zinc-blende ZnS, Zn-site Al neighboring Zn-site Na by HSE06 hybrid DFT => E_bind (positive means attraction) for p-type limit, E_F = E_v 0.50 eV, E_bind (positive means attraction) for E_F = E_v + E_g/2 0.50 eV, E_bind (positive means attraction) for n-type limit, E_F = E_c 0.50 eV, E_bind (positive means attraction) for neutral defects 3.87 eV
polar orthorhombic hafnium(IV) oxide [Pca2₁, No. 29], Hf-site Mg neighboring Hf-site Ti by HSE06 hybrid DFT (remark: the host may rearrange around Mg_Hf–Ti_Hf(0); the host may rearrange around Mg_Hf(0)) => E_bind (positive means attraction) for (Mg_Hf-Ti_Hf)× formed from Mg_Hf× + Ti_Hf× 0.98 eV